Simulation summary

## Mg5Pt6Zn (Cmmm)
r²SCAN results
interband part of Im ε(ω) at a photon energy of 3 eV: 11
interband part of Im ε(ω) at a photon energy of 5 eV: 5.1

## La12Ag5In (Immm)
r²SCAN results
worst-axis resistivity scaling figure of merit ρ_0 × λ: 35.4 ×10⁻¹⁶ Ω m²
spin polarization of the current: 0.0 %

## Sn3NbTe5 (I-4)
r²SCAN+rVV10 results
volumetric mass density: 6.55 g/cc
energy relative to competing phases: 119 meV/atom
atomisation energy per atom: 3.55 eV/atom
total density of states (TDOS) at E_F: 0.44 per eV per atom

## Cs2PbS2 (P21/c)
r²SCAN+rVV10 results
m_e* (DOS): 1.0 m0
CB effective density of states at 300 K: 2.6e+19 cm^-3
gap to the next-higher conduction band: 0.21 eV
hole effective mass: 3.2 m0
hole density-of-states effective mass: 2.7 m0
effective density of states in the valence band at 300 K: 1.1e+20 cm^-3